Computed values

compound & symmetry & method & K_Ic (Griffith, RPA) [MPa √m] \\
\hline
galena (PbS) & No. 225 & derived from r2SCAN, and from the RPA on the lowest face (on RPBE's orbitals, with r2SCAN's relaxation) & 0.258 \\